DFT results

NbW₃Se₈ (niobium tungsten selenide) (Imm2), biaxially strained by +1% in the (010) plane; PBE+D3(BJ); E_strained − E_unstrained 2.662 meV atom⁻¹; mean in-plane stress (negative in compression) 2.158 GPa